Simulation summary

ordered Mg₀.₅Zn₀.₅O (Pmc2₁, #26) | r2SCAN (remark: without LO-TO splitting) | highest optical phonon frequency at Γ 558 cm-1
Au(001) deposited on zinc blende-type BN(110) | r2SCAN+rVV10 with HSE06 band edges | n-SBH 2.75 eV
Ba₂Si₅N₈ (Pmn2₁, #31), interstitial silicon | r2SCAN with HSE06 band edges (remark: further charges may be stable) | zero-phonon line for electron capture in charge state +4 2.28 eV | structural relaxation energy after a defect of charge +4 captures an electron 0.83 eV | avg. phonon energy (e⁻ capture at q = +4) 65 meV | lower limit on the Huang–Rhys factor for electron capture by a center of charge +4 12.8 | configuration-coordinate crossing-point barrier for electron capture by the +4 charge state 0.63 eV | E_em (radiative e⁻ capture, initial charge +4) 1.45 eV
RbLi₂SeCl (I4mm, #107) | r2SCAN + spin-orbit coupling | spin-orbit-induced spin splitting in the valence band 11 meV | spin splitting of the conduction band 0.00 meV
Mg2Ag2Al (C2/c) | r2SCAN | C46 -0.6 GPa
Ca₂ZrPt₃Si₄ (P4̄m2, #115) | r2SCAN | imaginary part of the interband dielectric function at 3 eV 9.4 | imaginary part of the interband dielectric function at 5 eV 7.9
Al(001) deposited on CaF₂(110) | r2SCAN+rVV10 with HSE06 band edges | n-SBH 3.22 eV
Rb2US2Br2 (I4/mmm) | r2SCAN+rVV10 | net spin moment 0.0 Bohr magnetons per atom
Zn₅Al₃ (R3̄m, #166) | r2SCAN | width of the hyperbolic region 0.00 eV | mean imaginary dielectric constant ε₂ due to interband transitions at wavelengths of 800 to 2500 nm 48
K₄ZrO₄ (P1̄, #2) | r2SCAN | calculated E_g (direct) 3.55 eV
tribarium silicate (I4/mcm, #140), holes | HSE06 + spin-orbit coupling | maximum PF/τ at 300 K 41 ×10¹⁰ W/(m K² s) | maximum PF/τ at 600 K 75 ×10¹⁰ W/(m K² s) | maximum PF/τ at 900 K 94 ×10¹⁰ W/(m K² s)
YSc₂Ru (P4/mmm, #123) | r2SCAN | ρ × λ (worst axis) 16.8 ×10⁻¹⁶ Ω m²
RbMg(NH)(NH2) (Pnma) | r2SCAN+rVV10 | electron mass parallel to the c-axis 0.34 m_0 | b-axis electron effective mass 0.39 m_0 | a-axis electron effective mass 0.42 m_0
cesium tetrachloropalladate(II) (P4/mmm, #123) | r2SCAN+rVV10 | maximum phonon frequency 326 cm-1 | highest long-wavelength LO phonon frequency ω_LO 326 cm-1 | average phonon frequency 135 cm-1 | Debye characteristic temperature from the first moment of the phonon spectrum 258 K | largest phonon DOS gap 70 cm-1 | ZPVE 25.0 meV/atom
Zn₂SiTe₄ (I4̄2m, #121) | G0W0 with spin-orbit coupling | calculated E_gap 2.1 eV
In₂HfCl₂Br₄ (C2/m, #12) | HSE06 | calculated direct band gap 3.617 eV